First-principles data

- Al7Te10 (R32): r²SCAN+rVV10 and r²SCAN (remark: signs depend on the cell's orientation) piezo coefficient d11 1.5 pC/N, piezo coefficient d14 -1.2 pC/N
- LaMg2NbN4 (Pmn2_1): r2SCAN (remark: signs depend on the cell's orientation) piezo coefficient d15 1.1 pC/N, piezo coefficient d24 13.6 pC/N, piezo coefficient d31 7.5 pC/N, piezo coefficient d32 5.6 pC/N, piezo coefficient d33 -14.3 pC/N
- Cu2BeSiTe4 (I-42m): r²SCAN+rVV10 and r²SCAN (remark: signs depend on the cell's orientation) piezo coefficient d14 -3.8 pC/N, piezo coefficient d36 -2.8 pC/N
- CuAlGeS4 (I-4): r2SCAN (remark: signs depend on the cell's orientation) piezo coefficient d14 2.5 pC/N, piezo coefficient d15 0.7 pC/N, piezo coefficient d31 -0.7 pC/N, piezo coefficient d36 2.8 pC/N
- Co2VO3(PO4) (Cm): r²SCAN+U and HSE06 (remark: signs depend on the cell's orientation) piezo coefficient d11 15.5 pC/N, piezo coefficient d12 -3.9 pC/N, piezo coefficient d13 -4.8 pC/N, piezo coefficient d15 -21.0 pC/N, piezo coefficient d24 3.7 pC/N, piezo coefficient d26 13.1 pC/N
- TiNbO4 (I4_1md): PBEsol+U (remark: signs depend on the cell's orientation) piezo coefficient d15 -15.8 pC/N, piezo coefficient d31 0.6 pC/N, piezo coefficient d33 -1.7 pC/N
- BaAg2GeTeS3 (P1): r²SCAN+rVV10 and r²SCAN (remark: signs depend on the cell's orientation) piezo coefficient d31 9.5 pC/N, piezo coefficient d32 -7.1 pC/N, piezo coefficient d33 10.7 pC/N, piezo coefficient d34 3.9 pC/N, piezo coefficient d35 -4.4 pC/N, piezo coefficient d36 20.7 pC/N
- MgTiNi2Sb2 (I-42d): r2SCAN (remark: signs depend on the cell's orientation) piezo coefficient d14 -2.2 pC/N, piezo coefficient d36 -2.0 pC/N
- FeTiTe (F-43m): r2SCAN (remark: signs depend on the cell's orientation) piezo coefficient d14 26.0 pC/N
- melilite-type Eu2MnSi2O7: PBEsol+U (remark: signs depend on the cell's orientation) piezo coefficient d14 -0.5 pC/N, piezo coefficient d36 -3.0 pC/N
- ordered Cd0.2Zn0.8Se (I-4m2): r2SCAN (remark: signs depend on the cell's orientation) piezo coefficient d15 -2.1 pC/N, piezo coefficient d31 -0.4 pC/N
- ordered Hg0.5Zn0.5Se (Cm): r²SCAN+rVV10 and r²SCAN (remark: signs depend on the cell's orientation) piezo coefficient d31 1.0 pC/N, piezo coefficient d32 -3.7 pC/N, piezo coefficient d33 2.2 pC/N, piezo coefficient d35 -7.0 pC/N
- Y3Ga5SiO14 (P3): r2SCAN (remark: signs depend on the cell's orientation) piezo coefficient d11 12.7 pC/N, piezo coefficient d14 -31.4 pC/N, piezo coefficient d15 -30.0 pC/N, piezo coefficient d22 15.9 pC/N, piezo coefficient d31 -2.3 pC/N, piezo coefficient d33 -0.3 pC/N
- ZnBeTe2 (Cm): r²SCAN+rVV10 and r²SCAN (remark: signs depend on the cell's orientation) piezo coefficient d31 0.8 pC/N, piezo coefficient d32 -0.4 pC/N, piezo coefficient d33 -0.2 pC/N, piezo coefficient d35 0.3 pC/N
- potassium triselenide (Cmc2_1): r²SCAN+rVV10 and r²SCAN (remark: signs depend on the cell's orientation) piezo coefficient d15 16.8 pC/N, piezo coefficient d24 -4.0 pC/N, piezo coefficient d31 7.1 pC/N, piezo coefficient d32 -3.6 pC/N, piezo coefficient d33 6.5 pC/N
- MgGa2Te3Se (P1): r²SCAN+rVV10 and r²SCAN (remark: signs depend on the cell's orientation) piezo coefficient d11 -0.2 pC/N, piezo coefficient d12 0.3 pC/N, piezo coefficient d13 -0.4 pC/N, piezo coefficient d14 -2.6 pC/N, piezo coefficient d15 -1.1 pC/N, piezo coefficient d16 0.5 pC/N